Simulation summary

compound & symmetry & functional & remark & result \\
\hline
CdZnTe2 & Amm2 & OFR2 & - & unit cell volume (8 atoms) 216.0 Å³ \\
SrN2 & I4/mmm & r2SCAN & - & cell volume (6 atoms) 91.29 Å³ \\
GaZr6P2 & P-62m, #189 & HSE06 & - & unit cell volume 172.5 Å³; number of atoms in the cell 9 \\
Tl3PS4 & P-1 & r²SCAN+rVV10 & - & unit cell volume 411.8 Å³; number of atoms in the cell 16 \\
CsCl-type AuTm & - & BLYP & - & unit cell volume (Z = 1) 47.00 Å³ \\
Rh2SmSi2 & Fmmm, #69 & r2SCAN & - & unit cell volume (20 atoms) 340.6 Å³ \\
PbSb & Fm-3m & PBE & - & volume of the unit cell 259.7 Å³; number of atoms in the cell 8 \\
SnMnPd2 & Fm-3m, #225 & r2SCAN & - & unit cell volume (Z = 4) 260.8 Å³ \\
Ta2Ir5Co & Amm2 & PBEsol & - & cell volume V (Z = 2) 227.9 Å³; volume per atom 14.24 Å³ \\
KP7 & P21/m, #11 & r²SCAN+rVV10 & - & unit-cell volume (16 atoms) 417.6 Å³ \\
HgCdS2 & P21, #4 & MACE-MPA-0 (machine-learned potential) & - & volume of the conventional unit cell 427.6 Å³; number of formula units Z 4 \\
Tl2Cr2GeSe6 & C2/m & r²SCAN+rVV10 & - & volume of the conventional unit cell (Z = 2) 544.3 Å³ \\
NbMoAl10 & P312 & revTPSS & - & unit cell volume (Z = 1) 186.9 Å³; volume per atom 15.58 Å³ \\
B5AlN6 & R3, #146 & PBEsol & - & volume of the unit cell (hexagonal axes, 36 atoms) 236.7 Å³; volume per atom 6.576 Å³ \\
NiAuY & Imma, #74 & SG4 & - & unit cell volume 209.9 Å³; number of formula units Z 4 \\
TaHfCSb & P-6m2, #187 & HSE06 & - & unit cell volume (Z = 2) 131.1 Å³ \\
GeSi2N4 & I-42d, #122 & r2SCAN & - & unit cell volume (28 atoms) 282.7 Å³; volume per atom 10.10 Å³ \\
PtOSe & P3m1, #156 & vdW-DF-cx & - & cell volume 44.71 Å³; number of atoms in the cell 3 \\
BeZnSi2N4 & I-4, #82 & HSE06 & - & unit cell volume (16 atoms) 148.2 Å³; volume per atom 9.260 Å³ \\
Ga4ZnCu3Sr2 & P-4m2, #115 & r2SCAN & - & conventional cell volume 190.3 Å³; number of atoms in the cell 10; volume per atom 19.03 Å³ \\
HfCs2F6 & P-3m1, #164 & PBE0 & - & cell volume V 184.5 Å³; number of formula units Z 1; volume per atom 20.50 Å³ \\
ZnMg2As2 & P3m1, #156 & r²SCAN+rVV10 & - & cell volume V 99.10 Å³; number of formula units Z 1 \\
Al2Cu & P-3m1 & EAM (force field) & doubtful: it relaxed to a cell whose proportions differ from the given one's by over 8% & volume of the unit cell 45.46 Å³; number of atoms in the cell 3 \\
GdPr5O8 & P3m1, #156 & r2SCAN & - & unit-cell volume 244.9 Å³; number of formula units Z 1; volume per atom 17.49 Å³ \\
MgB2C2 & Pmc21, #26 & r2SCAN & - & unit-cell volume (10 atoms) 95.30 Å³ \\
CoBiSr2O6 & P-1, #2 & r2SCAN & - & volume of the conventional unit cell (Z = 2) 263.0 Å³ \\
V4CoS8 & P63/mmc, #194 & r2SCAN & - & unit cell volume (26 atoms) 420.7 Å³ \\
Ga4InP3As2 & R3m, #160 & HSE06 & - & conventional cell volume (hexagonal axes) 673.1 Å³; number of formula units Z 3; volume per atom 22.44 Å³ \\
Sc2PAs & R-3m, #166 & OFR2 & - & cell volume V (hexagonal axes) 231.1 Å³; number of formula units Z 3 \\
TcTa2K3O8F & P4/mmm, #123 & r2SCAN & - & unit-cell volume (30 atoms) 382.8 Å³ \\
Ag5Zr & Cmmm, #65 & EAM (force field) & - & cell volume V 214.9 Å³; number of atoms in the cell 12 \\
Na2BaSiTe4 & I-42m & PET-OMAD-S+D3(BJ) (machine-learned potential) & - & conventional cell volume 509.4 Å³; number of atoms in the cell 16 \\